Simulation summary

Nb$_{3}$Zn [Pm$\bar{3}$n, no. 223] by r2SCAN => hull distance 73 meV per atom, crystal binding energy relative to isolated atoms 5.21 eV per atom, DOS(E$_{F}$) 1.08 per eV per atom, unenhanced Sommerfeld coefficient γ 10.24 mJ/(mol K²), mass density 8.37 g/cm3
Sc$_{3}$YAl$_{2}$N$_{6}$ [P$\bar{3}$m1, no. 164] by PET-OMAD-S (machine-learned potential) => lowest Γ-point phonon frequency excluding acoustic modes (imaginary reported as negative) 92.68 1/cm, average linear CTE at 300 K 9.489 ppm/°C, thermodynamic Grüneisen parameter γ$_{th}$ at 300 K 1.968, isobaric heat capacity at 300 K 231.7 J/(mol K), S(298.15 K) 200.0 J/(mol K)
Mn$_{2}$Rh [I4/mmm, no. 139] by r2SCAN, harmonic, at constant volume => r²SCAN-calculated harmonic lattice heat capacity C$_{v}$ at 298 K 69.9 J/(mol K)
CaYbNi$_{4}$Ge$_{2}$ [P$\bar{6}$m2, no. 187] by r2SCAN => hull distance 32 meV per atom, crystal binding energy relative to isolated atoms 4.29 eV per atom, DOS(E$_{F}$) 0.76 per eV per atom, unenhanced Sommerfeld coefficient γ 14.24 mJ/(mol K²), mass density 7.26 g/cm3, formation energy with SOC -0.483 eV per atom
Hf2FeIr [Fm-3m] by r2SCAN => hull distance 16 meV per atom, crystal binding energy relative to isolated atoms 6.78 eV per atom, DOS(E$_{F}$) 0.36 per eV per atom, unenhanced Sommerfeld coefficient γ 3.36 mJ/(mol K²), mass density 15.04 g/cm3, formation energy with SOC -0.663 eV per atom
α-FeSi$_{2}$ by PBEsol+DMFT => Sommerfeld coefficient γ 2.454 mJ/(mol K²)
Ti$_{6}$ZnAl$_{2}$ [C2/m, no. 12] by r2SCAN => hull distance 62 meV per atom, crystal binding energy relative to isolated atoms 4.33 eV per atom, DOS(E$_{F}$) 0.58 per eV per atom, unenhanced Sommerfeld coefficient γ 12.33 mJ/(mol K²), mass density 4.55 g/cm3
(110)-oriented TaFe surface [Pm$\bar{3}$m, no. 221], film thickness 4.3 Å by PBEsol+DMFT => Sommerfeld coefficient γ 5.078 mJ/(mol K²)
Sc$_{6}$CoGa$_{2}$ [P$\bar{6}$2m, no. 189] by r2SCAN => hull distance 53 meV per atom, crystal binding energy relative to isolated atoms 4.25 eV per atom, DOS(E$_{F}$) 0.54 per eV per atom, unenhanced Sommerfeld coefficient γ 11.43 mJ/(mol K²), mass density 4.24 g/cm3
NaMn3V4O12 [C2/m] by r2SCAN+U => hull distance 40 meV per atom, DOS(E$_{F}$) 0.10 per eV per atom, unenhanced Sommerfeld coefficient γ 4.8 mJ/(mol K²), mass density 4.87 g/cm3
Ta$_{2}$Ru$_{3}$Pt$_{3}$ [Pmmm, no. 47] by r2SCAN => hull distance 0.0 meV per atom, crystal binding energy relative to isolated atoms 7.08 eV per atom, DOS(E$_{F}$) 0.41 per eV per atom, unenhanced Sommerfeld coefficient γ 7.68 mJ/(mol K²), mass density 17.41 g/cm3, formation energy with SOC -0.598 eV per atom
FeB-type YPt [Pnma, no. 62] by r2SCAN => phonon contribution to the entropy (T = 50 K) 13.2 J/(mol K), phonon contribution to the entropy (T = 100 K) 35.6 J/(mol K), phonon contribution to the entropy (T = 200 K) 66.2 J/(mol K), phonon contribution to the entropy (T = 298 K) 85.2 J/(mol K), phonon contribution to the entropy (T = 600 K) 119.6 J/(mol K), phonon contribution to the entropy (T = 1000 K) 145.0 J/(mol K)
ordered Mg$_{0.5}$Zn$_{2.5}$Ag$_{2}$ [P4/mmm, no. 123] by r2SCAN => hull distance 46 meV per atom, crystal binding energy relative to isolated atoms 2.10 eV per atom, DOS(E$_{F}$) 0.23 per eV per atom, unenhanced Sommerfeld coefficient γ 2.65 mJ/(mol K²), mass density 8.23 g/cm3
MgInF$_{5}$ [C2/c, no. 15] by r2SCAN => heat capacity at 50 K and constant volume 28.0 J/(mol K), heat capacity at 100 K and constant volume 71.4 J/(mol K), heat capacity at 200 K and constant volume 122.5 J/(mol K), heat capacity at 298 K and constant volume 145.6 J/(mol K), heat capacity at 600 K and constant volume 165.9 J/(mol K), heat capacity at 1000 K and constant volume 171.5 J/(mol K)
La$_{4}$SbTe$_{7}$ [P$\bar{4}$m2, no. 115] by r2SCAN+rVV10 => hull distance 1 meV per atom, crystal binding energy relative to isolated atoms 4.71 eV per atom, DOS(E$_{F}$) 0.16 per eV per atom, unenhanced Sommerfeld coefficient γ 4.6 mJ/(mol K²), mass density 6.88 g/cm3, formation energy with SOC -1.606 eV per atom
YMg$_{2}$Ga$_{2}$ [I4/mmm, no. 139] by r2SCAN => hull distance 15 meV per atom, crystal binding energy relative to isolated atoms 3.09 eV per atom, DOS(E$_{F}$) 0.31 per eV per atom, unenhanced Sommerfeld coefficient γ 3.65 mJ/(mol K²), mass density 4.35 g/cm3
Ni$_{3}$IrGa$_{4}$ [I4/mmm, no. 139] by r2SCAN => hull distance 68 meV per atom, crystal binding energy relative to isolated atoms 4.42 eV per atom, DOS(E$_{F}$) 0.42 per eV per atom, unenhanced Sommerfeld coefficient γ 7.84 mJ/(mol K²), mass density 10.72 g/cm3, formation energy with SOC -0.355 eV per atom
La$_{2}$FeGa$_{6}$ [Fm$\bar{3}$m, no. 225] by r2SCAN => hull distance 59 meV per atom, crystal binding energy relative to isolated atoms 3.84 eV per atom, DOS(E$_{F}$) 0.32 per eV per atom, unenhanced Sommerfeld coefficient γ 6.84 mJ/(mol K²), mass density 6.92 g/cm3
ordered Ga$_{0.25}$Al$_{0.75}$As [Pm, no. 6] by PBEsol => lowest Γ-point phonon frequency excluding acoustic modes (imaginary reported as negative) 61.19 1/cm, average linear CTE at 300 K 4.476 ppm/°C, thermodynamic Grüneisen parameter γ$_{th}$ at 300 K 0.591, isobaric heat capacity at 300 K 44.88 J/(mol K), S(298.15 K) 57.84 J/(mol K)
YNi$_{5}$P$_{2}$ [Immm, no. 71] by r2SCAN => hull distance 9 meV per atom, crystal binding energy relative to isolated atoms 5.02 eV per atom, DOS(E$_{F}$) 0.72 per eV per atom, unenhanced Sommerfeld coefficient γ 13.60 mJ/(mol K²), mass density 7.24 g/cm3
NiCuAu$_{4}$ [C2/m, no. 12] by r2SCAN => hull distance 89 meV per atom, crystal binding energy relative to isolated atoms 3.64 eV per atom, DOS(E$_{F}$) 0.36 per eV per atom, unenhanced Sommerfeld coefficient γ 5.16 mJ/(mol K²), mass density 16.11 g/cm3, formation energy with SOC 0.054 eV per atom
Co$_{4}$Si [I4/m, no. 87], uniaxial strain ε = -0.5% along [001] by PBEsol+DMFT => Sommerfeld coefficient γ 35.375 mJ/(mol K²)
Co$_{2}$ZnSi [P4/mmm, no. 123] by PBEsol+DMFT => Sommerfeld coefficient γ 7.224 mJ/(mol K²)
NiIrO$_{4}$ [Cmmm, no. 65] by r2SCAN+U => hull distance 0.0 meV per atom, DOS(E$_{F}$) 0.26 per eV per atom, unenhanced Sommerfeld coefficient γ 3.60 mJ/(mol K²), mass density 8.42 g/cm3, formation energy with SOC -1.025 eV per atom
MoNi$_{9}$Al$_{2}$ [P4/mmm, no. 123] by r2SCAN => hull distance 0.0 meV per atom, crystal binding energy relative to isolated atoms 4.86 eV per atom, DOS(E$_{F}$) 0.36 per eV per atom, unenhanced Sommerfeld coefficient γ 10.3 mJ/(mol K²), mass density 8.42 g/cm3
SrCaGa$_{2}$N$_{2}$ [P4mm, no. 99] by r2SCAN => phonon contribution to the entropy (T = 50 K) 16.2 J/(mol K), phonon contribution to the entropy (T = 100 K) 54.6 J/(mol K), phonon contribution to the entropy (T = 200 K) 122.4 J/(mol K), phonon contribution to the entropy (T = 298 K) 171.6 J/(mol K), phonon contribution to the entropy (T = 600 K) 268.2 J/(mol K), phonon contribution to the entropy (T = 1000 K) 342.6 J/(mol K)
IrRu$_{6}$ [R$\bar{3}$m, no. 166] by PBEsol+DMFT => Sommerfeld coefficient γ 20.461 mJ/(mol K²)
Y$_{2}$In [P6$_{3}$/mmc, no. 194] by r2SCAN => hull distance 0.0 meV per atom, crystal binding energy relative to isolated atoms 4.04 eV per atom, DOS(E$_{F}$) 0.59 per eV per atom, unenhanced Sommerfeld coefficient γ 4.17 mJ/(mol K²), mass density 5.70 g/cm3
full-Heusler Rh$_{2}$MnGe by r2SCAN => hull distance 0.0 meV per atom, crystal binding energy relative to isolated atoms 5.08 eV per atom, DOS(E$_{F}$) 0.28 per eV per atom, unenhanced Sommerfeld coefficient γ 2.60 mJ/(mol K²), mass density 10.07 g/cm3
C$_{3}$H$_{5}$N$_{9}$ [P$\bar{1}$, no. 2] by r2SCAN+rVV10 => heat capacity at 50 K and constant volume 37 J/(mol K), heat capacity at 100 K and constant volume 71 J/(mol K), heat capacity at 200 K and constant volume 117 J/(mol K), heat capacity at 298 K and constant volume 162 J/(mol K), heat capacity at 600 K and constant volume 270 J/(mol K), heat capacity at 1000 K and constant volume 340 J/(mol K)
Y3Rh2Sn3 [Cmcm] by r2SCAN => hull distance 5 meV per atom, crystal binding energy relative to isolated atoms 5.05 eV per atom, DOS(E$_{F}$) 0.53 per eV per atom, unenhanced Sommerfeld coefficient γ 10.00 mJ/(mol K²), mass density 7.46 g/cm3, formation energy with SOC -0.922 eV per atom
CuVO$_{3}$ [Im$\bar{3}$, no. 204], ε$_{biax}$ = -3% in the (001) plane by PBEsol+DMFT => Sommerfeld coefficient γ 23.025 mJ/(mol K²)